DFT results

Calculations on Y₆Mg₂₃As (space group Fm3̄m) with DFT-r2SCAN yield a real dielectric function ε1(633 nm) of -11 and an Im(ε) at 633 nm of 23.
Calculations on cobalt monophosphide (CoP) (space group Pnma) with RPBE yield a c33 of 305 GPa, a c44 of 109 GPa and a c66 of 108 GPa.
With DFT-r2SCAN, we obtain for MgNiCu4Zn2 (space group P4/mmm) a 400–700 nm absorption cross section per volume of a sphere in water in the small-particle limit of 21 μm²/μm³ and a 700–1350 nm absorption cross section per volume of a sphere in water in the small-particle limit of 3.8 μm²/μm³.
Calculations on NbPd₃(001) on an Ar(100) substrate with r2SCAN+rVV10 with HSE06 band edges (remark: this method failed a lab check: a barrier's change between two metals on one substrate) yield a φBn of 3.44 eV and a φBp of 6.97 eV.
Calculations on tantalum monoboride (TaB) (space group Fm3̄m) with PET-OMAD-S (machine-learned potential) yield an arithmetic mean of the Voigt and Reuss shear moduli of 172.1 GPa, an E_Hill of 417.4 GPa, a c11 of 553.0 GPa, a c12 of 86.52 GPa, a c44 of 140.2 GPa and a VRH Poisson's ratio of 0.213.
Calculations on DyNi₃Al₉ (space group R32) with DFT-r2SCAN yield a mean imaginary dielectric constant ε₂ due to interband transitions at wavelengths of 800 to 2500 nm of 18.
Calculations on HfTi2Mo (space group Immm) with DFT-r2SCAN yield a bulk modulus K of 131 GPa.
Calculations on negative charge carriers (e⁻) in ordered AgInTe₁.₅Se₀.₅ (space group C2) with r2SCAN + spin-orbit coupling (remark: The undoped crystal's own electrons and holes change the coefficient by 10 μV/K or more up to 10¹⁸ per cm³ at 900 K, and the second set's often at heavier doping and lower temperature too. Those values hang on the gap, and on giving electrons and holes the same relaxation time. r2SCAN usually makes a gap too narrow. HSE06 gives these bands a gap of 0.79 eV) yield a thermoelectric power (TEP) at 600 K with doping of 1e+18 per cubic centimetre of -243 μV/K and a thermoelectric power (TEP) at 600 K with doping of 1e+19 per cubic centimetre of -103 μV/K.
Calculations on Ti₄In₂ON (space group P3̄m1) with DFT-r2SCAN yield a G of 81.0 GPa, a modulus of elasticity in tension of 206 GPa, a Poisson ratio of 0.27, a D_calc of 6.56 g/cm³, a K of 152 GPa and an elastic anisotropy index Aᵁ of 0.17.
With DFT-r2SCAN, we obtain for a Hf–H defect pair (Hf_Al–Hᵢ) in alpha-alumina a trap level Et − Ev (+2/0) of 3.37 eV, a trap level Et − Ev (0/-1) of 6.79 eV and a trap level Et − Ev (-1/-2) of 7.27 eV.
With r2SCAN with HSE06 band edges, we obtain for N substituting for O (N_O) in hexagonal perovskite Ba₅Ta₄O₁₅ (site 3e at 0.5 0 0) a N_unpaired (q = +1) of 2, a N_unpaired (q = 0) of 1 and a N_unpaired (q = -1) of 0.00.
Calculations on a Cu₂ZnSiTeS₃(110) slab (space group Cm) with DFT-r2SCAN yield a surface energy of 0.44 J/m².
Calculations on Sc₂PtCu₂ (space group Immm) with DFT-r2SCAN yield a real dielectric function ε1(633 nm) of -3.6 and an Im(ε) at 633 nm of 16.
With PBEsol+U, we obtain for CdZn3Se4 (space group P-4m2) (+1.5% biaxial strain in the (110) plane) an E_strained − E_unstrained of 2.203 meV/atom and a mean in-plane stress σ∥ (positive = tensile) of 1.004 GPa.
With DFT-r2SCAN, we obtain for Ca2Mg3Zn4 (space group Cmce) a Mg–Zn nearest-neighbor distance of 2.74 Å and a Ca–Zn nearest-neighbor distance of 3.02 Å.
Calculations on Ag(001) on NiSi(111) with r2SCAN+rVV10 yield a work of interfacial separation per unit area of 2.14 J/m², an adhesion work (no more than twice the surface energy of the metal) of 2.14 J/m², an equilibrium contact angle of 49 deg and an interface distance d_int of 1.74 Å.
Calculations on Ba₂FeScAsO₃ (space group P4/nmm) with DFT-r2SCAN yield a formation energy from the elements of -2.54 eV atom⁻¹.
Calculations on BaSn₂S₅ (space group Pccn) (at 600 K) with r2SCAN+rVV10 yield a heat-carrier mean free path (median) of 12 nm, a thermal-conductivity-weighted median phonon group velocity of 2.0 km s⁻¹ and a median relaxation time of heat-carrying phonons of 5.9 ps.
With SevenNet-l3i5 (machine-learned potential), we obtain for In2Y6Ga3Si (space group I4mm) (remark: without LO-TO splitting) a maximum zone-center phonon frequency (no LO-TO splitting) of 237 cm⁻¹.
With HSE06 + spin-orbit coupling, we obtain for the interface of InSb0.4375As0.5625 with Zn0.5625Cd0.4375S0.0625Te0.9375, strained to InSb0.4375As0.5625 (110) (remark: a layer has next to no gap; this method failed a lab check: barrier for electrons) a CBO (Zn0.5625Cd0.4375S0.0625Te0.9375 relative to InSb0.4375As0.5625) of 0.950 eV.
With r2SCAN+rVV10, we obtain for NaTl2CuTe2 (space group Ibam) a calculated min. direct gap of 1.19 eV and a calculated band gap in the presence of spin-orbit coupling of 0.81 eV.
With DFT-r2SCAN, we obtain for lanthanum yttrium oxide (LaYO₃) (space group P2₁/m) (at 600 K) an a-axis lattice thermal conductivity of a single 100 nm grain of 1.7 W/(m·K), a b-axis κph within one 100 nm crystallite of 2.8 W/(m·K) and a c-axis lattice thermal conductivity of a single 100 nm grain of 2.0 W/(m·K).
Calculations on LiEu₂Al(CN₂)₄ (space group C2/c) with DFT-HSE06 yield a calculated band gap Eg of 2.31 eV.
With r2SCAN+rVV10, we obtain for a CdSiAs₂(101)/Mg₃Nb₆O₁₁(011̄2) junction an interface separation energy of 1.29 J/m², a d_min (film–substrate) of 2.56 Å and a potential step due to the interface dipole of 1.78 eV.
With DFT-r2SCAN, we obtain for Pd₂Pt₇CuSb₂ (space group Cmmm) a resistivity–mean free path product along the worst axis of 20.2 ×10⁻¹⁶ Ω m².
Calculations on interstitial Zn in HgCd4Te5 (space group R3m) with r2SCAN+rVV10 (remark: with one Hg atom pushed out of its site, may include the filling of a band) yield a voltage on addition of one Zn atom of -0.44 V.
With DFT-HSE06, we obtain for RhPtNi2Ge2 (space group P4mm) (remark: doubtful: it includes the strain energy of another functional's geometry) a formation energy from the elements of -0.53 eV atom⁻¹.
Calculations on Zr₄Zn₃In (space group P4/mmm) with DFT-r2SCAN yield a free-carrier plasma frequency of 2.79 eV, a root-mean-square Fermi velocity of 3.57 ×10⁵ m/s, a product of resistivity and mean free path of 23.7 ×10⁻¹⁶ Ω m², a min. plasma freq. of 1.63 eV, a maximum Drude plasma frequency of 3.22 eV and a ρ × λ (best axis) of 17.6 ×10⁻¹⁶ Ω m².
Calculations on V₂CrNi (space group P4/mmm) with DFT-r2SCAN yield an electric field gradient Vzz at V of 1.09 ×10²¹ V/m², an electric field gradient asymmetry η at the vanadium nucleus of 0.00, an absolute value of the nuclear quadrupole coupling constant of vanadium of 1.36 MHz, a max. NQR freq. (V) of 0.292 MHz, an electric field gradient Vzz at Cr of 1.47 ×10²¹ V/m² and an electric field gradient asymmetry η at the chromium nucleus of 0.00.
Calculations on R-3m MgAl2Se4(0001) on P63/mmc MoSe2(0001) with r2SCAN+rVV10 yield an interface separation energy of 0.250 J/m², a d_min (film–substrate) of 3.68 Å and a potential step due to the interface dipole of -0.111 eV.
Calculations on La₂Co₃ (space group Immm) with DFT-r2SCAN yield a closest Co–Co contact distance of 2.38 Å and a La–Co nearest-neighbor distance of 2.98 Å.
With DFT-HSE06, we obtain for Cs₂LaCuCl₆ (space group Fm3̄m) a calculated band gap Eg of 4.16 eV.